Calculations on monoclinic LiTlTmCl5 (space group C2/c) with r2SCAN+rVV10 yield a heat of formation of -2.18 eV/atom.

With r2SCAN, we obtain for tetragonal TiAg3Au12 (space group P4/mmm) a heat of formation of -0.10 eV/atom.

With PBEsol, we obtain for TlInPbBr2I2 (space group Cm) a heat of formation of -0.80 eV/atom.

With r2SCAN+rVV10, we obtain for Sr2ZnAs (space group Amm2) a heat of formation of -0.83 eV/atom.

With r2SCAN+rVV10, we obtain for linnaeite (tricobalt tetrasulfide) a heat of formation of -0.56 eV/atom. In the lab, it shows a formation enthalpy of -347.5 kJ/mol (linnaeite, 298 K).

With PBEsol, we obtain for tetragonal Ru4Ir4Co (space group I4/mmm) a heat of formation of 0.00 eV/atom.

Calculations on orthorhombic K2LiInAs2 (space group Cmce) with r2SCAN+rVV10 yield a heat of formation of -0.72 eV/atom.

With PBEsol, we obtain for trigonal NbMoSi2C4 (space group P3m1) a heat of formation of 0.15 eV/atom.

Calculations on TaPt2Ni (space group Pmmn) with optB86b-vdW (remark: doubtful: it includes the strain energy of another functional's geometry) yield a heat of formation of -0.68 eV/atom.

With r2SCAN, we obtain for LaCuAl (space group Pnma) a heat of formation of -0.39 eV/atom.

With SCAN, we obtain for rhombohedral ordered ScSe0.5S0.5 (space group R-3m) a heat of formation of -1.97 eV/atom.

Calculations on rhombohedral ordered Sc0.5In0.125Al0.375N (space group R3m) with PET-MAD-S 1.6 (machine-learned potential) yield a heat of formation of -1.58 eV/atom.

Calculations on tetragonal NaAgGa2Se4 (space group I-42m) with HSE06 yield a heat of formation of -0.74 eV/atom.

Calculations on K2CrPu3O12 (space group C2/m) with r2SCAN yield a heat of formation of -2.45 eV/atom.

With r2SCAN, we obtain for orthorhombic AgZnGaSe3 (space group C2221) a heat of formation of -0.63 eV/atom.

Calculations on orthorhombic Ca4Pd2CuAgP4 (space group Imm2) with PBEsol yield a heat of formation of -0.94 eV/atom.